According to r²SCAN+rVV10, Na₃Tl₃CaBr₈ (R3̄m) has a DOS effective mass md* of the conduction band of 0.56 m_e, an effective density of states in the conduction band at 300 K of 1.1e+19 per cm³, an energy separation to the next conduction band of 0.61 eV, an effective mass of holes of 0.85 m_e, a hole density-of-states effective mass of 1.2 m_e and a Nv at 300 K of 3.2e+19 per cm³.
At the r2SCAN level, HfTaNbC₂ (Imm2) (biaxial ε∥ = -2%, (001) plane) shows a largest Ta–ligand distance in the first coordination shell of 2.173 Å and an out-of-plane strain ε⊥ for the (001) orientation of 1.330 %.
According to HSE06, ZnHfO₃ (R3c) has a heat of formation of -2.81 eV per atom.
At the r²SCAN with HSE06 band edges level, Nb on Ti's site in ScTiSbO6 (P-31c) shows a (+/0) thermodynamic transition level above the valence band edge of 3.68 eV.
At the r²SCAN+U level, LaCrO₃ (R3̄c) shows an energy above the hull (EAH) of 0.0 meV/atom and a calculated density of 6.75 g/cm3. In the lab, LaCrO3 (Pnma) shows a density of 6.7 g/cm³.
According to r2SCAN, Co₃MnTe₄ (P4̄3m) has a vibrational free energy at 50 K of 24 meV/atom, a vibrational free energy at 100 K of 18 meV/atom, a vibrational free energy at 200 K of -6 meV/atom, a vibrational free energy at 298 K of -42 meV/atom, a vibrational free energy at 600 K of -196 meV/atom and a vibrational free energy at 1000 K of -460 meV/atom.
At the r²SCAN with HSE06 band edges level, crystalline Ti₃Ag on top of HfSiO₄, with 7 interfacial O atoms per nm² (remark: a learned potential made the glass; doubtful) shows a hole injection barrier of 4.775 eV.
At the r²SCAN+rVV10 level, LiZr₄S₇ (R3m) shows a mean atomic volume of 20.2 Å3/atom.
At the PBEsol level, HfTi₃P₅ (Cm) shows a reflectance (589 nm) of 49.54 %, a refractive index at 589 nm of 3.464, a k at 589 nm of 2.745, a refractive index at 193 nm of 1.571 and a k at 193 nm of 2.163.
At the PBEsol+DMFT level, PdNiP (P-62m) shows a maximum long-time d-shell magnetic moment in the paramagnetic phase of 0.059 Bohr magnetons, a largest instantaneous d-shell moment m_inst of 0.991 Bohr magnetons and a mass enhancement m*/m of 1.165.
According to r²SCAN+rVV10, Mo(110) on MgO(001) (rock salt structure) (remark: this method failed a lab check: a work of adhesion's change between two substrates) has a separation work of 0.99 J/m², an interfacial work of adhesion (bounded above by 2γ of the metal) of 0.99 J/m² and a Young's contact angle of 135 deg.
According to PBEsol, Y₃ZrO (R3̄m) has an electronic density of states near the Fermi level (within about 0.4 eV) of 1.092 states/eV per atom.
According to r²SCAN+rVV10, Ba₂MgRh (R3m) has a bare Drude plasma energy of 2.46 eV, a lowest bare plasma energy over all polarisations of 2.28 eV, a ħω of the lowest plasmon of 6.29 eV, a quasi-static Q_LSPR (−ε1/ε2) at 633 nm of 0.07, a fraction of incident sunlight absorbed by an opaque specimen of 48 % and a visible light transmittance of a 10 nm film of 34 %.
According to PBE0, cubic Laves phase LaRu₂ has a net spin moment of 0.00 Bohr magnetons per atom.
At the r2SCAN level, RhIr4Ga5 (P4/mmm) (remark: metallic, and in good metals electrons carry most of the heat) shows a K/μ of 3.29, a compressional wave velocity of 4.79 km s⁻¹, a speed of sound (transverse waves) of 2.23 km s⁻¹, a Debye sound velocity vD of 2.51 km s⁻¹, a Debye characteristic temperature of 311 K and a minimal lattice thermal conductivity (k_min) of 0.89 W/(m K).
According to r²SCAN+U, CaMn₂(P₂O₇)₂ (P1) has a mean atomic volume of 12.9 Å3/atom.